Computed values

1. La₆BiS₄ (Cmcm): r²SCAN+rVV10 conventional cell volume (Z = 4) 1242 Å³
2. vanadium(III) fluoride (VF₃) (P2₁/c): DFT (r2SCAN) conventional cell volume 198.1 Å³, number of atoms in the cell 16
3. La₃Pd₄Zn₄ (Immm): DFT-PBEsol conventional cell volume 435.6 Å³, number of atoms in the cell 22, volume per atom 19.80 Å³
4. Ca10V6O25 (P-6): r²SCAN+U conventional cell volume 587.9 Å³, number of atoms in the cell 41, volume per atom 14.34 Å³
5. ScGaO₃ (R32): SevenNet-l3i5 (machine-learned potential) conventional cell volume (hexagonal axes, 30 atoms) 330.5 Å³
6. La₅Sn₃ (P6₃/mcm): DFT-PBE conventional cell volume 551.9 Å³, number of formula units Z 2, volume per atom 34.50 Å³
7. AlB₃N₄ (P4̄3m): DFT-PBEsol conventional cell volume (8 atoms) 55.72 Å³
8. Ta₂Ru₃IrAl₂ (P4mm): PET-OMAD-S (machine-learned potential) conventional cell volume (8 atoms) 115.5 Å³, volume per atom 14.44 Å³